| formula | space group | theory | vibrational free energy (50 K) [meV/atom] | vibrational free energy (100 K) [meV/atom] | vibrational free energy (200 K) [meV/atom] | vibrational free energy (298 K) [meV/atom] | vibrational free energy (600 K) [meV/atom] | vibrational free energy (1000 K) [meV/atom] |
|---|---|---|---|---|---|---|---|---|
| tetragonal NdGa₂Al₂ | #139 | DFT (r2SCAN) | 32 | 28 | 9 | -21 | -155 | -392 |